* kesterite-type Cu$_2$ZnGeTe$_4$: scattering in proportion to the density of states in r²SCAN with spin-orbit coupling undoped Seebeck coefficient at 600 K (scattering rate proportional to the DOS) -35 μV K⁻¹, S (n-type, 10²⁰ cm⁻³, 600 K, τ ∝ 1/DOS) -35 μV K⁻¹, thermopower at p = 10²⁰ cm⁻³ and T = 600 K with a scattering rate proportional to the density of states 14 μV K⁻¹